r2SCAN with HSE06 band edges gives the titanium self-interstitial in brookite O2Ti (remark: further charges may be stable) a zero phonon line (hole capture at charge +3) of 3.19 eV, a relaxation energy (hole capture at charge +3) of 0.54 eV, a mean phonon energy (hole capture at charge +3) of 73 meV, a lower bound on the Huang Rhys factor (hole capture at charge +3) of 7.4, a classical barrier to nonradiative capture (hole capture at charge +3) of 3.23 eV and an emission peak if radiative (hole capture at charge +3) of 2.65 eV.
r2SCAN with HSE06 band edges predicts that a sulfur vacancy in tetragonal BiGa2S4 [P4/nnc, #126] has a zero phonon line (electron capture at charge +2) of 1.75 eV, a relaxation energy (electron capture at charge +2) of 1.13 eV, a mean phonon energy (electron capture at charge +2) of 11 meV, a lower bound on the Huang Rhys factor (electron capture at charge +2) of 99.1, a classical barrier to nonradiative capture (electron capture at charge +2) of 0.09 eV and an emission peak if radiative (electron capture at charge +2) of 0.62 eV.
r2SCAN+rVV10 with HSE06 band edges gives a sodium antisite on the mercury site in rhombohedral HgNa4P2 [R-3m, #166] (remark: further charges may be stable) a zero phonon line (electron capture at charge 0) of 0.92 eV, a relaxation energy (electron capture at charge 0) of 0.29 eV, a mean phonon energy (electron capture at charge 0) of 27 meV, a lower bound on the Huang Rhys factor (electron capture at charge 0) of 10.8, a classical barrier to nonradiative capture (electron capture at charge 0) of 0.35 eV and an emission peak if radiative (electron capture at charge 0) of 0.63 eV.